Simulation summary

tetragonal ordered InAs$_{0.5}$Sb$_{0.5}$ (space group P$\bar{4}$m2, tetragonal)
functional: MS1
remark: doubtful: it includes the strain energy of another functional's geometry
relative energy vs. R3m ordering: -2.936 meV atom⁻¹